Simulation summary

| compound | space group | functional | net magnetic moment [μB per formula unit] |
|---|---|---|---|
| CoRh6Pd | P4/mmm | DFT (PBEsol) | 0.00 |